Compound  Space group  Functional  r.m.s. band velocity at the Fermi level [×10⁶ m/s]  ħω_ln [meV]  α²F(ω)/ω-weighted RMS phonon energy [meV]  Product λ⟨ω²⟩ of electron-phonon coupling strength and mean-square phonon energy [meV²]  Phonon energy at 50% of the integrated e-ph coupling strength λ [meV]  Phonon cutoff energy [meV]
HoNiSi₂  Cmcm, #63  DFT-r2SCAN  0.65  20  26  270  20  54